Simulation summary

Formula & Symmetry & Theory & Remark & Result \\
\hline
Ga$_3$P$_2$N & I-4m2 & PET-MAD-S 1.6 (machine-learned potential) & - & volume of the conventional unit cell 203.1 Å³; number of atoms in the cell 12 \\
VSnO$_4$ & I4$_1$md & r2SCAN+U & - & cell volume V 263.0 Å³; number of atoms in the cell 24 \\
TiCaN$_2$ & Pmmn & PET-OMAD-S (machine-learned potential) & - & volume of the conventional unit cell 105.0 Å³; number of atoms in the cell 8 \\
cubic BN & - & DFT-PBEsol & - & unit cell volume (Z = 4) 46.94 Å³ \\
Zr$_3$Ru$_4$Ge & Im-3m & HSEsol & - & cell volume 250.9 Å³; number of atoms in the cell 16; volume per atom 15.68 Å³ \\
cubic perovskite NbNaO$_3$ & - & vdW-DF-C09 & - & cell volume (5 atoms) 61.97 Å³ \\
pseudobrookite-type TiAl$_2$O$_5$ & - & rigid-ion Morse (force field) & doubtful: it relaxed to a cell whose proportions differ from the given one's by over 8% & unit cell volume 327.2 Å³; number of formula units Z 4 \\
Zn$_3$MgCd$_2$S$_6$ & Pm & DFT-PBEsol & - & cell volume 258.8 Å³; number of formula units Z 1; volume per atom 21.57 Å³ \\